* chalcopyrite cadmium germanium diarsenide, -3% uniaxial strain along [110]: SCAN E(ε) − E(0) 5.760 meV per atom, uniaxial stress (tension positive) -2.507 GPa